DFT results

When GeSi11 (Cm) is calculated with MACE-MPA-0 (machine-learned potential), the unit cell volume is 498.8 Å³, the number of formula units Z is 2 and the volume per atom is 20.78 Å³.